First-principles data

HfSiO4 (hafnium silicate) in I41/amd, Si-on-Hf antisite defect paired with Hf-site La | DFT (r2SCAN) (remark: the host may rearrange around La_Hf–Si_Hf(+1)) | transition level above valence band (+1/0): 0.11 eV
orthorhombic antimony triselenide, Sb-site B, 4c (0.03, 0.25, 0.17) | DD-RSH-CAM (remark: further charges may be stable) | transition level above valence band (0/-2): 1.12 eV | transition level below conduction band (0/-2): 0.26 eV
β-CdP2 in P43212, Cd vacancy | hybrid DFT (HSE06) (remark: further charges may be stable) | transition level above valence band (0/-1): 0.50 eV | transition level below conduction band (0/-1): 1.64 eV | transition level above valence band (-1/-2): 0.75 eV | transition level below conduction band (-1/-2): 1.39 eV
monoclinic HfO2 in P21/c, C on O's site next to interstitial F | PBE0 (remark: the host may rearrange around C_O–F_i(-1); C_O–F_i can rearrange into a lower defect) | transition level above valence band (0/-1): 3.83 eV | transition level above valence band (-1/-3): 4.13 eV
hexagonal yttrium oxysulphide, Y vacancy defect | r²SCAN with HSE06 band edges (remark: further charges may be stable) | transition level above valence band (+3/+1): 1.09 eV | transition level below conduction band (+3/+1): 3.04 eV | transition level above valence band (+1/-3): 1.27 eV | transition level below conduction band (+1/-3): 2.87 eV
TmMoO4F in C2/m, O vacancy defect, 8j, frac. coords. 0.21 0.31 0.16 | hybrid DFT (HSE06) (remark: further charges may be stable; 4f levels left out) | transition level above valence band (+2/+1): 3.28 eV | transition level below conduction band (+2/+1): 1.94 eV | transition level above valence band (+1/0): 4.88 eV | transition level below conduction band (+1/0): 0.34 eV | transition level above valence band (0/-1): 5.16 eV | transition level below conduction band (0/-1): 0.06 eV
spinel Y2ZnSe4, Se self-interstitial | hybrid DFT (HSE06) (remark: further charges may be stable) | transition level above valence band (+2/0): 0.33 eV | transition level below conduction band (+2/0): 0.73 eV
SrMg2N2 in P-3m1, N-site O | r²SCAN with HSE06 band edges | transition level above valence band (+1/0): 2.90 eV | transition level below conduction band (+1/0): 0.01 eV
Sr3Sn2O7 in Cmcm, O vacancy defect, 4c (0, 0.68, 0.25) | DD-RSH-CAM (remark: further charges may be stable; The perfect crystal gains by a distortion that a defect or a carrier set off in another calculation, so it is probably unstable at 0 K, and these numbers are for the undistorted form) | transition level above valence band (+2/0): 3.99 eV | transition level below conduction band (+2/0): 1.59 eV
BaGeSiS4 in P21/m, Ge-site As | r²SCAN+rVV10 with HSE06 band edges (remark: further charges may be stable) | transition level above valence band (+1/-1): 1.95 eV | transition level below conduction band (+1/-1): 1.45 eV
ordered Mg0.25Cd0.75O in Pmmm, Cd vacancy defect, 1c (0, 0, 0.5) | r²SCAN with HSE06 band edges (remark: further charges may be stable) | transition level above valence band (+2/-1): 0.04 eV | transition level below conduction band (+2/-1): 1.25 eV | transition level above valence band (-1/-2): 0.05 eV | transition level below conduction band (-1/-2): 1.24 eV
NaCuTiS3 in Pnma, Nb on Ti's site | r²SCAN with HSE06 band edges | transition level above valence band (+1/0): 0.54 eV | transition level below conduction band (+1/0): 0.42 eV
cubic indium(III) oxide, interstitial H paired with In-site W | PBE0 | transition level above valence band (+4/+3): 2.45 eV
ordered SrSe0.2S0.8 in C2/m, S-site F, Wyckoff 4i, at 0.2 0 0.3 in direct coordinates | r²SCAN+rVV10 with HSE06 band edges (remark: further charges may be stable) | transition level above valence band (+1/0): 3.24 eV | transition level below conduction band (+1/0): 0.05 eV
BaAl(BO3)F2 (BABF) in P-62c, Al-site Mg | hybrid DFT (HSE06) | transition level above valence band (0/-1): 1.21 eV | transition level below conduction band (0/-1): 7.10 eV
HfS2 (hafnium disulfide) in Fd-3m, S vacancy defect | DD-RSH-CAM (remark: further charges may be stable) | transition level above valence band (+2/+1): 1.65 eV | transition level below conduction band (+2/+1): 0.02 eV | transition level above valence band (+1/0): 1.67 eV | transition level below conduction band (+1/0): 0.00 eV